DFT results

GGA-PBE run on BeSc2C2 in I4/mmm finished: density ρ = 3.22 g/cc, E_coh = 5.92 eV atom⁻¹, DOS at EF = 0.40 per eV per atom